With LDA, we obtain for Cu substituting for Fe in FeGa3 (space group P42/mnm) (12.5% Cu) (remark: doubtful: the moment doesn't fit the electron count, so bands are partly filled on this k-mesh) a total spin moment m_s of the cell of 0.715 μ_B and a largest atomic spin magnetic moment of 0.257 μ_B.
Calculations on rhombohedral Cr3Si11O16Se9 (space group #166) with r2SCAN+rVV10 yield a mean atomic volume of 17.6 A^3/atom.